Computed values

With r²SCAN+rVV10, we obtain for C10H16N2O3S4 (space group C2/c) a mean Bader effective charge QB of C of 0.05 e, a mean Bader effective charge QB of H of 0.20 e, a mean Bader effective charge QB of O of -0.92 e, a mean Bader effective charge QB of N of -0.75 e and a mean Bader effective charge QB of S of 0.14 e.
With r²SCAN, we obtain for GdMn12 (space group Imm2, #44) an imaginary part of the interband dielectric function at 3 eV of 15 and an imaginary part of the interband dielectric function at 5 eV of 8.4.
With r²SCAN, we obtain for TiMnSn (space group P6_3/mmc, #194) a computed E_gap with SO coupling of 0.00 eV.
With r²SCAN, we obtain for Y3In3Al2 (space group Cmcm, #63) a Re(ε) at 633 nm of 1.3 and an imaginary dielectric function ε2(633 nm) of 20.
Calculations on Cs3CeAc3S8 (space group R-3m) with r²SCAN+rVV10 shifted to the HSE06 gap yield a RI (long-wavelength limit) of 2.05, an electronic contribution to the dielectric constant of 4.22, a refractive index at 589 nm of 2.17, a long-wavelength refractive-index anisotropy of 0.125, a birefringence at 589 nm of 0.178 and a direct absorption onset at α = 1 μm⁻¹ of 2.75 eV.
Calculations on TaV2B4 (space group Immm, #71) with r²SCAN yield an elastic modulus c11 of 646 GPa, an elastic modulus c12 of 158 GPa, an elastic modulus c13 of 115 GPa, an elastic modulus c22 of 529 GPa, an elastic modulus c23 of 167 GPa and an elastic modulus c33 of 638 GPa.
With r²SCAN+rVV10, we obtain for Cd3TeSe2 (space group Fdd2) a frequency of the highest phonon mode of 200 1/cm, a frequency of the uppermost LO branch as q → 0 of 200 1/cm, an average phonon frequency ⟨ω⟩ of 116 1/cm, a Debye temperature from the mean phonon frequency of 222 K, a largest gap in the phonon spectrum of 8 1/cm and a zero-point energy (ZPE) of 21.5 meV per atom.
With HSEsol, we obtain for Ca2IrCuC (space group P4/mmm, #123) a mean density of states in a window of roughly ±0.2 eV centred on EF of 0.319 states/eV per atom.
Calculations on a La2SiO5 (100)/Ba3SiO5 (001) heterostructure with r²SCAN+rVV10 with HSE06 band edges yield an Ev(La2SiO5) - Ev(Ba3SiO5) of -1.92 eV and an Ec(La2SiO5) - Ec(Ba3SiO5) of -0.62 eV.
With r²SCAN, we obtain for α-tungsten diphosphide a total e–ph coupling constant of 0.37, a Σλ_ν/λ for the three lowest phonon branches (ν = 1–3) of 29 %, a Tc of 0.24 K, an anisotropic Tc of 0.25 K, a McMillan superconducting critical temperature of 0.28 K and a superconducting transition temperature from the Allen–Dynes formula of 0.29 K.
Calculations on the (001) surface of DyCoGa5 (space group P4/mmm) (ending in DyGa over 2 Ga) with r²SCAN yield an electron work function of 3.4 eV.
Calculations on R-3m Sr3P2O8(01-12) on I-42d CuAlS2(110) with r²SCAN+rVV10 with HSE06 band edges yield an Ev(Sr3P2O8) - Ev(CuAlS2) of -2.85 eV and an Ec(Sr3P2O8) - Ec(CuAlS2) of 1.55 eV.
With r²SCAN+U, we obtain for fergusonite cerium niobate (calculated at 600 K) a phonon thermal conductivity along the a axis of 1.9 W m-1 K-1, a b-axis lattice thermal conductivity of 1.6 W m-1 K-1 and a lattice thermal conductivity κl in the c direction of 2.0 W m-1 K-1.
Calculations on BiSO3F (space group P21/m) with HSE (remark: without LO-TO splitting) yield a maximum zone-center phonon frequency (no LO-TO splitting) of 999 1/cm.
Calculations on Rb2Au2SeS (space group Amm2, #38) with GGA-PBEsol yield a volume of 31 Å^3/atom.
Calculations on NbAuAl (space group P6_3/mmc, #194) with r²SCAN yield a shear modulus of 76.0 GPa, a modulus of elasticity of 198 GPa, a Poisson's ratio ν of 0.30, a density of 10.5 g/cm3, an inverse volume compressibility of 163 GPa and a Ranganathan–Ostoja-Starzewski anisotropy index of 0.04.
With r²SCAN, we obtain for ordered SrSn1.5Ge0.5 (space group Pmm2, #25) an imaginary part of the interband dielectric function at 0.5 eV of 18, an imaginary part of the interband dielectric function at 0.75 eV of 41, an imaginary part of the interband dielectric function at 1 eV of 22, an imaginary part of the interband dielectric function at 1.25 eV of 16, an imaginary part of the interband dielectric function at 1.5 eV of 12 and an imaginary part of the interband dielectric function at 2 eV of 14.
Calculations on C7H19CoN12 (space group P-1, #2) with r²SCAN+rVV10 yield a hole mass 12° off [01−1] of 33 m_e.
Calculations on HfBe (space group Cmcm, #63) with r²SCAN yield a Re(ε) at 633 nm of -4.4 and an imaginary dielectric function ε2(633 nm) of 14.
Calculations on Co2Se3S (space group C2/m) with r²SCAN+rVV10 yield a per-atom electron population of the occupied Co(3d) states of 7.7, an occupied Co 3d band center relative to the Fermi level of -1.80 eV, a per-atom electron population of the occupied Se(4p) states of 4.3, an occupied Se 4p band center relative to the Fermi level of -3.48 eV, a per-atom electron population of the occupied S(3p) states of 4.4 and an occupied S 3p band center relative to the Fermi level of -3.75 eV.
With r²SCAN+rVV10, we obtain for CsYIn2Cl6 (space group R3, #146) an electric field gradient Vzz at Cs of 7.68 ×10²¹ V/m², an EFG asymmetry (Cs) of 0.00, a magnitude of the Cs quadrupole coupling constant of 0.637 MHz, a max. NQR freq. (Cs) of 0.136 MHz, an electric field gradient Vzz at Y of -0.046 ×10²¹ V/m² and an EFG asymmetry (Y) of 0.00.
With r²SCAN+U and HSE06, we obtain for Ga2V3O8 (space group C2/c) a ν of the strongest IR band of 471 1/cm, a maximum IR mode intensity of 1678 km/mol, a total infrared absorption intensity of 12605 km/mol and a frequency of the highest polar LO mode of 805 1/cm.
With r²SCAN, we obtain for CaNi4P3 (space group P4/mmm, #123) an ωp of 4.59 eV, a root-mean-square Fermi velocity of 4.25 ×10⁵ m/s, an interconnect figure of merit ρλ of 10.3 ×10⁻¹⁶ Ω m², a min. plasma freq. of 3.90 eV, a ħω_p (max) of 4.89 eV and a ρλ along the most favorable axis of 9.06 ×10⁻¹⁶ Ω m².
With HSE, we obtain for Cd3PFI2 (space group Pm, #6) an electron effective mass m* of 0.24 m_e.
Calculations on Rh5Si2B (space group Pbam, #55) with r²SCAN yield a width of the hyperbolic frequency range of 0.00 eV and an interband ε2 averaged over 800–2500 nm of 50.
Calculations on NbTiMo2 (space group Imm2) with PET-OMAD-S (machine-learned potential) (remark: without LO-TO splitting) yield a maximum zone-center phonon frequency (no LO-TO splitting) of 271 1/cm.
Calculations on chalcopyrite silver aluminum diselenide (space group I-42d, #122) with full matrix elements in PBEsol, on HSE06's bands yield a mobility of electrons from a full-matrix-element calculation of 600 cm2/V·s.
With r²SCAN, we obtain for stannite CZGSe (space group I-42m, #121) a per-atom electron population of the occupied Cu(3d) states of 9.8, a Cu 3d-band center vs. VBM (occupied states) of -2.08 eV, a per-atom electron population of the occupied Zn(3d) states of 10, a Zn 3d-band center vs. VBM (occupied states) of -7.54 eV, a per-atom electron population of the occupied Ge(4s) states of 1.4 and a Ge 4s-band center vs. VBM (occupied states) of -10.21 eV.
With r²SCAN, we obtain for Nb4Rh17Te4 (space group Amm2) a volume of 17 Å^3/atom.
With r²SCAN+rVV10, we obtain for C10H8MnO6 (space group C2/c) a Pugh's ratio B/G of 2.49, a speed of sound (longitudinal) of 3.57 km s⁻¹, a shear wave velocity of 1.83 km s⁻¹, a mean sound velocity vm of 2.05 km s⁻¹, a Debye temp. of 282 K and a minimum lattice thermal conductivity of 0.86 W m-1 K-1.
With r²SCAN, we obtain for zinc(II) selenide (space group P4_2/mnm, #136) a hole effective mass mh* harmonically averaged over directions of 0.419 m_e. In the lab, ZnSe (zincblende, F-43m) shows a hole mass of 0.6 m_e.
With GGA-PBEsol, we obtain for antimony(III) selenide (space group R-3c, #167) an E_form of -0.2 eV/atom. Experimentally, Sb2Se3 (orthorhombic, Pnma) has a formation enthalpy of -127 kJ/mol.